Hf2TcIr [Fm-3m] | phonons alone in r2SCAN, at 300 K | electron MFP at 300 K from r²SCAN 55.0 nm